## cubic silver oxide (Pn$\bar{3}$m, cubic)
MACE-MPA-0 (machine-learned potential) results
unit cell volume (6 atoms): 112.9 Å³